NaSr$_{2}$AlP$_{3}$ (space group C2/m); r²SCAN+rVV10; conventional cell volume 1329 Å³; number of atoms in the cell 56